Compound  Symmetry  Theory  Reflection dip wavelength λ_dip [nm]  Reflectivity at the dip wavelength [%]
Th4Pt3Au  Imm2, orthorhombic  r²SCAN  410  35